DFT results

Within r2SCAN, Cu(C₄H₄N₂)(SCN) [No. 4] (remark: signs depend on the cell's orientation) is found to have a second-order NLO tensor element d22 of -21.7 pm/V, a second-order NLO tensor element d23 of 14.5 pm/V, a second-order NLO tensor element d16 of 2.25 pm/V and a second-order NLO tensor element d14 of 0.68 pm/V.
AgGa₅Se₄S₄ [No. 111] was studied in r2SCAN (remark: signs depend on the cell's orientation), where its second-order NLO tensor element d14 equals 22.0 pm/V.
Within r2SCAN, niobium oxytribromide (NbOBr₃) [No. 113] (remark: signs depend on the cell's orientation) is found to have a second-order NLO tensor element d14 of 0.20 pm/V.
tellurium dioxide (TeO₂) [No. 46] was studied in r2SCAN (remark: signs depend on the cell's orientation), where its second-order NLO tensor element d31 equals -8.74 pm/V, its second-order NLO tensor element d32 equals 1.49 pm/V and its second-order NLO tensor element d33 equals 0.46 pm/V.
Within r2SCAN, ZrAsO₄ [No. 8] (remark: signs depend on the cell's orientation) is found to have a second-order NLO tensor element d33 of 7.36 pm/V, a second-order NLO tensor element d11 of -2.87 pm/V, a second-order NLO tensor element d13 of 2.02 pm/V, a second-order NLO tensor element d31 of 1.14 pm/V, a second-order NLO tensor element d12 of 0.41 pm/V and a second-order NLO tensor element d32 of 0.26 pm/V.
SrSe₃ [No. 113] was studied in r2SCAN (remark: signs depend on the cell's orientation), where its second-order NLO tensor element d14 equals -8.32 pm/V.
BaCaMgSb2 [Cmc21] was studied in r2SCAN (remark: signs depend on the cell's orientation), where its second-order NLO tensor element d33 equals -32.5 pm/V, its second-order NLO tensor element d31 equals -12.7 pm/V and its second-order NLO tensor element d32 equals -3.77 pm/V.
AgC₁₂N₂H₈Cl [No. 5] was studied in r2SCAN (remark: signs depend on the cell's orientation), where its second-order NLO tensor element d22 equals 4.06 pm/V, its second-order NLO tensor element d16 equals -3.50 pm/V, its second-order NLO tensor element d14 equals 0.76 pm/V and its second-order NLO tensor element d23 equals -0.56 pm/V.